{"compound": "AgCrTaS4", "space_group": "Imma", "method": "r²SCAN + spin-orbit coupling", "Cr orbital moment for magnetization along the c axis [μ_B]": -0.031, "orbital magnetic moment of chromium with spins along the b axis [μ_B]": -0.030}
{"compound": "Fe3Co", "space_group": "Imma", "method": "r²SCAN + spin-orbit coupling", "Co orbital moment for magnetization along the a axis [μ_B]": 0.066, "Co orbital moment for magnetization along the c axis [μ_B]": 0.064}
{"compound": "Cr6C2N", "space_group": "P-31m", "method": "r²SCAN + spin-orbit coupling", "m_orb(Cr) for M ∥ [120] [μ_B]": -0.012}
{"compound": "C14 Laves phase ThMn2", "method": "r²SCAN + spin-orbit coupling", "Th orbital moment for magnetization along the c axis [μ_B]": 0.008, "m_orb(Th) for M ∥ [120] [μ_B]": 0.002}
{"compound": "TiCoCuGa", "space_group": "F-43m", "method": "r²SCAN + spin-orbit coupling", "m_orb(Co) for M ∥ [1 −1 1] [μ_B]": 0.045, "m_orb(Ti) for M ∥ [110] [μ_B]": 0.000, "m_orb(Co) for M ∥ [110] [μ_B]": 0.050}
{"compound": "MgFeIn4", "space_group": "Pmma", "method": "r²SCAN + spin-orbit coupling", "Fe orbital moment for magnetization along the c axis [μ_B]": 0.066}
{"compound": "Ni5PtAl2", "space_group": "Pbam", "method": "r²SCAN + spin-orbit coupling", "Pt orbital moment for magnetization along the a axis [μ_B]": 0.026, "orbital magnetic moment of platinum with spins along the b axis [μ_B]": 0.024}
{"compound": "1T-VSe2", "space_group": "P-3m1", "method": "r²SCAN + spin-orbit coupling", "V orbital moment for magnetization along the c axis [μ_B]": -0.027, "V orbital moment for magnetization along the a axis [μ_B]": -0.022}
{"compound": "Ti2Fe2IrPdAl2", "space_group": "P-4m2", "method": "r²SCAN + spin-orbit coupling", "m_orb(Ir) for M ∥ [110] [μ_B]": 0.005, "m_orb(Pd) for M ∥ [110] [μ_B]": 0.002, "Ir orbital moment for magnetization along the c axis [μ_B]": 0.003, "Pd orbital moment for magnetization along the c axis [μ_B]": 0.001}
{"compound": "VCr2C2", "space_group": "Cmcm", "method": "r²SCAN + spin-orbit coupling", "Cr orbital moment for magnetization along the c axis [μ_B]": -0.012}
{"compound": "TiTa2Cr", "space_group": "P4/mmm", "method": "r²SCAN + spin-orbit coupling", "Ta orbital moment for magnetization along the c axis [μ_B]": -0.013, "Ta orbital moment for magnetization along the a axis [μ_B]": -0.009}
{"compound": "MnIr2Zn", "space_group": "Fm-3m", "method": "r²SCAN + spin-orbit coupling", "m_orb(Ir) for M ∥ [1 1 −1] [μ_B]": -0.035, "m_orb(Mn) for M ∥ [1 −1 0] [μ_B]": 0.084}
{"compound": "YCo3Al2", "space_group": "P6/mmm", "method": "r²SCAN + spin-orbit coupling", "Co orbital moment for magnetization along the c axis [μ_B]": 0.077, "Co orbital moment for magnetization along the a axis [μ_B]": 0.066}
{"compound": "Hf2FeCo2IrAl2", "space_group": "P-4m2", "method": "r²SCAN + spin-orbit coupling", "m_orb(Fe) for M ∥ [1 −1 0] [μ_B]": 0.012, "m_orb(Ir) for M ∥ [1 −1 0] [μ_B]": 0.006, "Fe orbital moment for magnetization along the c axis [μ_B]": 0.010, "Ir orbital moment for magnetization along the c axis [μ_B]": 0.007}
{"compound": "ZrCo", "space_group": "Pnma", "method": "r²SCAN + spin-orbit coupling", "Zr orbital moment for magnetization along the a axis [μ_B]": 0.001}
{"compound": "BaCaVF6", "space_group": "P-31c", "method": "r²SCAN + spin-orbit coupling", "V orbital moment for magnetization along the c axis [μ_B]": -0.026, "m_orb(V) for M ∥ [1 −1 0] [μ_B]": -0.026}
{"compound": "SnVF4", "space_group": "C2/c", "method": "r²SCAN + spin-orbit coupling", "orbital magnetic moment of vanadium with spins along the b axis [μ_B]": -0.026}
{"compound": "Hf2Fe3Ge", "space_group": "P6_3/mmc", "method": "r²SCAN + spin-orbit coupling", "Fe orbital moment for magnetization along the c axis [μ_B]": 0.053, "Fe orbital moment for magnetization along the a axis [μ_B]": 0.069}
{"compound": "La2FeN2", "space_group": "I4/mmm", "method": "r²SCAN + spin-orbit coupling", "Fe orbital moment for magnetization along the c axis [μ_B]": 0.057, "Fe orbital moment for magnetization along the a axis [μ_B]": 0.036}
{"compound": "VCoB", "space_group": "P-62m", "method": "r²SCAN + spin-orbit coupling", "V orbital moment for magnetization along the c axis [μ_B]": 0.002, "V orbital moment for magnetization along the a axis [μ_B]": 0.002, "Co orbital moment for magnetization along the a axis [μ_B]": 0.030}
{"compound": "Nb3VS6", "space_group": "P6_322", "method": "r²SCAN + spin-orbit coupling", "V orbital moment for magnetization along the c axis [μ_B]": -0.023, "V orbital moment for magnetization along the a axis [μ_B]": -0.018}
{"compound": "CoPd", "space_group": "R-3m", "method": "r²SCAN + spin-orbit coupling", "Co orbital moment for magnetization along the c axis [μ_B]": 0.101, "Pd orbital moment for magnetization along the c axis [μ_B]": 0.023, "Co orbital moment for magnetization along the a axis [μ_B]": 0.090}